DFT results

DFT (r2SCAN) predicts that BaAuZnSn2 (space group I-4m2) has a states at the Fermi level of 0.33 per eV per atom.

DFT (r2SCAN) predicts that Ni6InSi (space group P4/mmm) has a states at the Fermi level of 0.49 per eV per atom.

DFT (r2SCAN) predicts that orthorhombic ThInH (space group Cmcm, No. 63) has a states at the Fermi level of 0.30 per eV per atom.

DFT (r2SCAN) predicts that LaYCr2C3 (space group Cm) has a states at the Fermi level of 0.48 per eV per atom.